Simulation summary

FeCoSi (#194) / r2SCAN / unit cell volume: 66.55 Å³ / number of atoms in the cell: 6
LaAu2InO4 (#165) / r2SCAN / unit cell volume (48 atoms): 783.8 Å³
ScTaNO (#187) / MACE-MPA-0 (machine-learned potential) / volume of the conventional unit cell: 86.43 Å³ / number of atoms in the cell: 8
Ca2SiB2O7 (#4) / r2SCAN / volume of the unit cell: 242.4 Å³ / number of atoms in the cell: 24 / volume per atom: 10.10 Å³
MoSTe (#160) / r2SCAN+rVV10 / unit cell volume (hexagonal axes): 191.9 Å³ / number of formula units Z: 3
CrAg3S4 (#42) / SevenNet-0 (machine-learned potential) / unit cell volume: 718.7 Å³ / number of formula units Z: 4 / volume per atom: 22.46 Å³
Zr2Nb2Ru (#160) / r2SCAN / cell volume (hexagonal axes): 276.2 Å³ / number of atoms in the cell: 15 / volume per atom: 18.41 Å³
LiGeSbTe3 (#9) / r2SCAN+rVV10 / unit cell volume (24 atoms): 677.3 Å³ / volume per atom: 28.22 Å³
dirubidium uranium hexafluoride (#71) / r2SCAN+U / conventional cell volume (Z = 2): 341.1 Å³
Nb4Ru4CN3 (#107) / r2SCAN / conventional cell volume: 288.9 Å³ / number of atoms in the cell: 24
Zn6Te5S (#8) / HSE06+D3(BJ) / volume of the unit cell (Z = 2): 610.0 Å³
HfRuRhIn (#131) / r2SCAN / unit cell volume (8 atoms): 132.1 Å³ / volume per atom: 16.51 Å³